Within r²SCAN+rVV10, NpInCsBr6 (P312, trigonal) is found to have an electron DOS effective mass of 19 m_e, an effective conduction band density of states (300 K) of 2.1e+21 cm⁻³, an energy separation to the next conduction band of the same spin of 0.02 eV, an effective mass (holes) of 9.8 m_e, a density of states effective mass of holes of 7.4 m_e and a VB effective density of states at 300 K of 5e+20 cm⁻³.

trinickel bis(arsenate) (P-1, triclinic) (300 K) was studied in r²SCAN+U, where its κph equals 4.9 W/m·K, its isotope-pure lattice thermal conductivity (LTC) equals 4.9 W/m·K, its phonon thermal conductivity κph in grains of size 100 nm equals 3.8 W/m·K, its lattice thermal diffusivity (D_lat) equals 1.7 mm²/s, its volumetric heat capacity at constant volume equals 2.83 MJ/(m³ K) and its anharmonic phonon linewidth as a percentage of phonon frequency (weighted by heat capacity) equals 2.5.

Within DFT-r2SCAN, AlMg2AgS4 (I-42m, tetragonal) (remark: without LO-TO splitting) is found to have a top zone-centre optical mode of 436 cm^-1.

HfNiAs (Pnma) was studied in DFT-r2SCAN, where its DOS at the Fermi level equals 0.44 per eV per atom.

the hexagonal molybdenum mononitride (10-10)/fcc thorium(100) interface was studied in r²SCAN+rVV10, where its work per unit area to separate the interface into two free surfaces equals 3.61 J m⁻² and its shortest interatomic distance across the interface equals 2.31 Å.

Within DFT-HSE06, defect chalcopyrite cadmium selenogallate (I-4, tetragonal) is found to have a computed lowest direct bandgap of 2.44 eV. As measured, CdGa2Se4 (I-4) has a smallest direct gap of 2.32 eV (thiogallate, 300 K, allowed transition, optical).

LiGaSiF6 (P312) was studied in DFT-r2SCAN, where its minimum silicon–fluorine bond distance d_min equals 1.70 Å, its minimum lithium–fluorine bond distance d_min equals 2.01 Å and its minimum gallium–fluorine bond distance d_min equals 2.62 Å.

K2Mg(H2P2O7)2·2H2O (P-1, triclinic) was studied in DFT-r2SCAN, where its high-frequency dielectric constant equals 2.24, its ionic contribution to the dielectric constant equals 3.26, its index of refraction equals 1.50, its linear birefringence equals 0.043, its reflectivity below the band gap equals 0.039 and its clamped-ion polarisability equals 24.9 Å³ per formula unit.

Holes in calcium difluoride (Fm-3m, cubic) was studied in r²SCAN + spin-orbit coupling, where its Seebeck coefficient (1e+18 cm⁻³ doping, 300 K) equals 753 uV/K, its Seebeck coefficient (1e+19 cm⁻³ doping, 300 K) equals 555 uV/K, its Seebeck coefficient (1e+20 cm⁻³ doping, 300 K) equals 358 uV/K and its Seebeck coefficient (1e+21 cm⁻³ doping, 300 K) equals 173 uV/K.

RuLi2K3F9 (P-3m1, trigonal) was studied in DFT-r2SCAN, where its E above hull equals 22 meV per atom, its cohesive energy Ec equals 4.10 eV per atom and its density equals 3.33 g/cm³.

Lithium at the strontium position in strontium zirconium trioxide (Pnma, orthorhombic) was studied in DD-RSH-CAM, where its acceptor level (0/1-) above Ev equals 1.75 eV and its acceptor level (0/1-) below Ec equals 4.84 eV.

W3Mo (P2/m, monoclinic) was studied in DFT-r2SCAN, where its volume equals 16 Å³ per atom.